Simulation summary

| compound | symmetry | system | theory | result |
|---|---|---|---|---|
| Pd₂AuBi₄ | No. 166 | under 3 GPa | PBEsol+DMFT | largest paramagnetic-state d-shell local moment at long times 0.015 μB; largest unscreened (instantaneous) d-shell local moment 0.689 μB; m*/m_band 1.007 |
| BaTiAs₂ | No. 194 | - | PBEsol+DMFT | largest paramagnetic-state d-shell local moment at long times 0.000 μB; largest unscreened (instantaneous) d-shell local moment 1.492 μB; m*/m_band 1.093 |
| TiCo₄Ga | No. 216 | - | PBEsol+DMFT | largest paramagnetic-state d-shell local moment at long times 0.380 μB; largest unscreened (instantaneous) d-shell local moment 1.618 μB; m*/m_band 1.637 |
| HfTiNbN₃ | No. 107 | - | PBEsol+DMFT | largest paramagnetic-state d-shell local moment at long times 0.103 μB; largest unscreened (instantaneous) d-shell local moment 1.602 μB; m*/m_band 1.142 |
| Heusler MnCo2Si | Fm-3m | Ca substituting for Co, 1 in 16 | PBEsol+DMFT | largest paramagnetic-state d-shell local moment at long times 3.373 μB; largest unscreened (instantaneous) d-shell local moment 3.548 μB |
| FeGe₂ | No. 136 | - | PBEsol+DMFT | largest paramagnetic-state d-shell local moment at long times 0.093 μB; largest unscreened (instantaneous) d-shell local moment 1.638 μB; m*/m_band 1.264 |